## PdP2 (space group C2/c)
GW (G0W0 from r2SCAN) results
spectral weight of the quasiparticle peak at the VBM: 0.75
Z$_{CBM}$: 0.79

## trigonal Ca4 O9 V2 (space group P$\bar{3}$c1)
GW (G0W0 from r2SCAN) results
spectral weight of the quasiparticle peak at the VBM: 0.72
Z$_{CBM}$: 0.72

## rhombohedral Ba1 Ni4 O8 (space group R$\bar{3}$m)
GW (G0W0 from HSE06) results
spectral weight of the quasiparticle peak at the VBM: 0.71
Z$_{CBM}$: 0.70

## NiGe3P4 (space group I-42m)
GW (G0W0 from HSE06) results
spectral weight of the quasiparticle peak at the VBM: 0.74
Z$_{CBM}$: 0.74

## tetragonal Ag2 Be1 Sn1 Te4 (space group I$\bar{4}$2m)
GW (G0W0 from HSE06) results
spectral weight of the quasiparticle peak at the VBM: 0.71
Z$_{CBM}$: 0.72

## orthorhombic Pt1 Se1 Sn1 (space group Pca2$_1$)
GW (G0W0 from r2SCAN) results
spectral weight of the quasiparticle peak at the VBM: 0.78
Z$_{CBM}$: 0.78